First-principles data

crystal  space group  method  result
tetragonal Zr2NbCuZn2  P4/mmm  PBEsol  logarithmic average phonon frequency ω_log 13.3 meV; London penetration depth λL in the clean limit 51 nm; coherence length ξ of the defect-free superconductor 150 nm; relative width of the superconducting gap distribution on the Fermi surface 44 %; electron–phonon coupling constant times mean square phonon energy 163 meV²
A15 Ti3Sb  -  PBEsol  logarithmic average phonon frequency ω_log 15.0 meV; London penetration depth λL in the clean limit 82 nm; coherence length ξ of the defect-free superconductor 5 nm; relative width of the superconducting gap distribution on the Fermi surface 26 %; electron–phonon coupling constant times mean square phonon energy 536 meV²
hexagonal BaCuSi  P-6m2  PBEsol  logarithmic average phonon frequency ω_log 12.8 meV; London penetration depth λL in the clean limit 57 nm; coherence length ξ of the defect-free superconductor 303 nm; relative width of the superconducting gap distribution on the Fermi surface 75 %; electron–phonon coupling constant times mean square phonon energy 148 meV²
pyrite-type rhodium ditelluride  -  PBEsol  logarithmic average phonon frequency ω_log 12.1 meV; London penetration depth λL in the clean limit 63 nm; coherence length ξ of the defect-free superconductor 125 nm; relative width of the superconducting gap distribution on the Fermi surface 91 %; electron–phonon coupling constant times mean square phonon energy 134 meV²
tetragonal LaZn2Al2  I4/mmm  PBEsol  logarithmic average phonon frequency ω_log 16.3 meV; electron–phonon coupling constant times mean square phonon energy 111 meV²
cubic Li2CuGe  F-43m  PBEsol  logarithmic average phonon frequency ω_log 19.5 meV; electron–phonon coupling constant times mean square phonon energy 232 meV²
La2In2I  P63/mmc  PBEsol  logarithmic average phonon frequency ω_log 8.7 meV; electron–phonon coupling constant times mean square phonon energy 33 meV²
orthorhombic AcTc4Sn2  Cmmm  PBEsol  logarithmic average phonon frequency ω_log 16.2 meV; electron–phonon coupling constant times mean square phonon energy 140 meV²
SrPtGe2As  I4mm  PBEsol  logarithmic average phonon frequency ω_log 14.8 meV; electron–phonon coupling constant times mean square phonon energy 93 meV²
NiAs-type scandium monotelluride  -  PBEsol  logarithmic average phonon frequency ω_log 13.1 meV; London penetration depth λL in the clean limit 71 nm; coherence length ξ of the defect-free superconductor 3250 nm; electron–phonon coupling constant times mean square phonon energy 107 meV²
cubic Sr2AgCd  Fm-3m  PBEsol  logarithmic average phonon frequency ω_log 7.1 meV; London penetration depth λL in the clean limit 47 nm; coherence length ξ of the defect-free superconductor 2959 nm; electron–phonon coupling constant times mean square phonon energy 33 meV²
hexagonal Tc6CoGe  P-6m2  PBEsol  logarithmic average phonon frequency ω_log 16.8 meV; London penetration depth λL in the clean limit 66 nm; coherence length ξ of the defect-free superconductor 35 nm; relative width of the superconducting gap distribution on the Fermi surface 61 %; electron–phonon coupling constant times mean square phonon energy 302 meV²; thermodynamic critical field Hc at 0 K 109 mT
tetragonal LaNiPb  I41md  PBEsol  logarithmic average phonon frequency ω_log 5.1 meV; London penetration depth λL in the clean limit 91 nm; coherence length ξ of the defect-free superconductor 105 nm; relative width of the superconducting gap distribution on the Fermi surface 41 %; electron–phonon coupling constant times mean square phonon energy 55 meV²
Ba2Au2GeSi  P-6m2  PBEsol  logarithmic average phonon frequency ω_log 8.3 meV; London penetration depth λL in the clean limit 65 nm; coherence length ξ of the defect-free superconductor 71 nm; relative width of the superconducting gap distribution on the Fermi surface 68 %; electron–phonon coupling constant times mean square phonon energy 124 meV²
OsBe2  Fd-3m  PBEsol  logarithmic average phonon frequency ω_log 20.0 meV; London penetration depth λL in the clean limit 36 nm; coherence length ξ of the defect-free superconductor 291 nm; relative width of the superconducting gap distribution on the Fermi surface 59 %; electron–phonon coupling constant times mean square phonon energy 469 meV²
trigonal gallium monobromide  P-3m1  PBEsol  logarithmic average phonon frequency ω_log 3.5 meV; London penetration depth λL in the clean limit 72 nm; coherence length ξ of the defect-free superconductor 429 nm; relative width of the superconducting gap distribution on the Fermi surface 25 %; electron–phonon coupling constant times mean square phonon energy 72 meV²